First-principles data

Formula & Space group & Case & Method & Result \\
\hline
LiNaS & P4/nmm, tetragonal & - & HSE06+D3 & formation enthalpy -1.46 eV/atom \\
F$_{4}$NiSn & C2/c, monoclinic & - & r²SCAN+U shifted to the HSE06 gap & energy at which direct absorption first reaches 1 per micrometre 4.99 eV; computed absorption threshold measured from the band-gap energy 0.09 eV; energy at which direct absorption first reaches 10 per micrometre 5.27 eV; direct absorption coefficient at 589 nm 0.00 per μm; ideal solar cell efficiency η (thickness L = 0.5 μm, direct absorption) 0.0 % \\
As$_{4}$HgPb$_{2}$Zn & I$\bar{4}$, tetragonal & - & HISS & computed band-gap energy 0.00 eV \\
Al$_{2}$Au$_{4}$Ca & I4/mmm, tetragonal & - & r2SCAN meta-GGA & formation enthalpy -0.59 eV/atom \\
Ca2WO5 & P21/c & - & r2SCAN meta-GGA & compression modulus 123 GPa \\
NbO$_{8}$TiW$_{2}$ & Imm2, orthorhombic & (010) surface plane, 10.3 Å thick film & r2SCAN meta-GGA & computed band-gap energy 0.00 eV \\
zinc silicon diarsenide (ZnSiAs$_{2}$) & R3m, rhombohedral & under biaxial strain of +2% in the (11$\bar{2}$0) plane & WC & average DOS within approximately ±0.2 eV of the Fermi level 0.154 states/eV per atom; mean carrier speed at the Fermi energy 4.339 10⁵ m/s \\
MgYZn$_{17}$ & R3m, rhombohedral & - & r2SCAN meta-GGA & ε$_{2}$^inter(0.5 eV) 170; ε$_{2}$^inter(0.75 eV) 105; ε$_{2}$^inter(1 eV) 61; ε$_{2}$^inter(1.25 eV) 43; ε$_{2}$^inter(1.5 eV) 39; ε$_{2}$^inter(2 eV) 36 \\
AgSc$_{3}$Zn$_{2}$ & P4/mmm, tetragonal & - & r2SCAN meta-GGA & ħω_p 4.08 eV; √⟨v_F²⟩ 4.13 ×10⁵ m/s; product of resistivity and mean free path 12.8 ×10⁻¹⁶ Ω m²; plasma frequency along the direction where it is lowest 3.82 eV; ω$_{p}$,max 4.21 eV; ρλ along the most favorable axis 12.1 ×10⁻¹⁶ Ω m² \\
AgAlSe2 & P42/m & electrons & r²SCAN with spin–orbit coupling & Seebeck coefficient at 600 K and a carrier concentration of 1e+18 cm⁻³ -533 uV/K; Seebeck coefficient at 600 K and a carrier concentration of 1e+19 cm⁻³ -336 uV/K; Seebeck coefficient at 600 K and a carrier concentration of 1e+20 cm⁻³ -155 uV/K; Seebeck coefficient at 600 K and a carrier concentration of 1e+21 cm⁻³ -87 uV/K \\
K2PtCl4 & P4/mmm, tetragonal & - & r²SCAN+rVV10 & average phonon frequency of the K atoms 114 1/cm; average phonon frequency of the Pt atoms 111 1/cm; average phonon frequency of the Cl atoms 187 1/cm \\
AuCaSn & Imm2, orthorhombic & (101) surface plane, outermost layer Ca, subsurface 2 Sn and, on the other side, outermost layer Ca, subsurface 2 Au & r2SCAN meta-GGA & mean surface excess energy per unit area 1.03 J/m²; mean direction-averaged surface stress (tensile positive) 0.3 N/m \\